## CuTiP (#62)
DFT (r2SCAN) results
theoretical energy band gap: 0.00 eV

## Y3AsS2 (11-20) surface (#164), 5.9 Å film
DFT (PBEsol) results
theoretical energy band gap: 0.00 eV

## Mo4WTa (#65)
AM05+SOC results
theoretical energy band gap: 0.00 eV

## Cd2PtPd2O8 (#12)
HSE12 results
theoretical energy band gap: 3.02 eV

## InZn2Sc3 (#123)
DFT-LDA results
theoretical energy band gap: 0.00 eV

## BiSr3Te4 (#139)
r2SCAN+rVV10 results
theoretical energy band gap: 0.00 eV

## ordered Mg0.5Cd0.25Zn0.25O (#156)
hybrid DFT (HSE06) results
theoretical energy band gap: 2.45 eV

## Mn2BiCsBr8 (#155)
hybrid DFT (HSE06) results
theoretical energy band gap: 3.23 eV

## Gd3CdO (#166), -3% uniaxial strain along [0001], other dimensions held
HISS results
theoretical energy band gap: 0.00 eV

## Ti2WS2Te4 (#156)
r2SCAN+D3(BJ) results
theoretical energy band gap: 0.00 eV

## TlRb2Ge2Cl7 (#12)
hybrid DFT (HSE06) results
theoretical energy band gap: 2.23 eV

## Zr6N (#162)
DFT (r2SCAN) results
theoretical energy band gap: 0.00 eV

## Ba3SrNb2O9 (P-3m1), +1.2% biaxial strain in the (0001) plane
M08-SO results
theoretical energy band gap: 7.30 eV

## ZrAl2Sr3O8 (#164)
DFT (r2SCAN) results
theoretical energy band gap: 4.15 eV

## Ga2InN3 (#9)
DD-r2SCANH with spin-orbit coupling results
theoretical energy band gap: 2.24 eV

## Sn2MgSc2 (#127)
DFT (r2SCAN) results
theoretical energy band gap: 0.00 eV

## GaIn2BNP3 (#1)
hybrid DFT (HSE06) results
theoretical energy band gap: 0.78 eV

## CrZnP2O7 (#1)
hybrid DFT (HSE06) results
theoretical energy band gap: 3.85 eV

## carbon dioxide (CO2) (#60)
DD-RSH-CAM results
theoretical energy band gap: 12.50 eV

## CaAuAlF10 (P3)
hybrid DFT (HSE06) results
theoretical energy band gap: 4.39 eV

## Ba3As4 (Fdd2)
r2SCAN+rVV10 results
theoretical energy band gap: 0.62 eV

## HfTa3C4 (#47)
hybrid DFT (HSE06) results
theoretical energy band gap: 0.00 eV

## NaAs4O6Br (#62)
hybrid DFT (HSE06) results
theoretical energy band gap: 4.32 eV

## SnRbF3 (#59)
hybrid DFT (HSE06) results
theoretical energy band gap: 4.54 eV

## NpSrK2F8 (#47)
hybrid DFT (HSE06) results
theoretical energy band gap: 3.99 eV

## RuZr3 (#71)
SCAN+rVV10 results
theoretical energy band gap: 0.00 eV

## NiPtS4 (#10)
r2SCAN+rVV10 results
theoretical energy band gap: 0.00 eV

## (Zn0.25Mg0.75)2PN3 (#36), substitutionally disordered alloy
hybrid DFT (HSE06) results
theoretical energy band gap: 4.77 eV

## Al4GaInN3P3 (#8)
r2SCAN0+SOC results
theoretical energy band gap: 1.98 eV

## Ir2CuO6 (P42/mnm), (100) surface, 4.5 Å film
HISS results
theoretical energy band gap: 0.00 eV

## PuScBr5 (#11)
hybrid DFT (HSE06) results
theoretical energy band gap: 0.40 eV

## Cu3(CO3)2(OH)2 (P21/c)
r2SCAN+U results
theoretical energy band gap: 2.13 eV